First-principles data

compound & space group & theory & remark & result \\
\hline
Cu3Nb2O8 & #2 & DFT (r2SCAN) & - & M_tot 0.00 μB per formula unit \\
As4BeGe2Hg & #121 & DFT (r2SCAN) & - & net magnetic moment 0.00 μB per formula unit \\
CeMoF6 & P312 & r2SCAN+U & - & total magnetic moment per formula unit 0.00 μB \\
ThCr2Si2-type Ir2LuSi2 & #139 & DFT (r2SCAN) & - & net magnetic moment 0.00 μB per formula unit \\
Cl2F4RbSb & #12 & DFT (r2SCAN) & - & total magnetic moment per formula unit 0.00 μB \\
Ce3InSe8Tl4 & #166 & r2SCAN+rVV10 & - & magnetic moment 0.00 μB per formula unit \\
Ca5Mn4O12 & #189 & DFT (r2SCAN) & another spin order may be lower & magnetic moment 14.01 μB per formula unit \\
Cs2UCl6 & P-3m1 & v2-sregTM & - & magnetic moment per formula unit 2.00 μB \\
Ge2Mo2Nb & #127 & DFT (r2SCAN) & - & total magnetic moment 0.00 μB per formula unit \\
Ca3Co4Sn4 & #217 & DFT (r2SCAN) & - & total spin moment 0.00 μB/formula unit \\
AcN3W & #161 & hybrid DFT (HSE06) & - & magnetic moment 0.00 μB per formula unit \\
Cs2NpSe4Y & #10 & r2SCAN+rVV10 & - & magnetic moment 0.00 μB per formula unit \\
CCoLa2 & #71 & r2SCAN+rVV10 & - & magnetic moment 0.00 μB/formula unit \\
Fe2O6W & #160 & DFT (r2SCAN) & - & total magnetic moment 0.00 μB per formula unit \\
LiMoF4 & P21/c & r2SCAN+U & - & total magnetic moment per formula unit 0.00 Bohr magnetons \\
Bi2Mg6O9 & P-3 & DFT (r2SCAN) & - & magnetic moment 0.00 μB/formula unit \\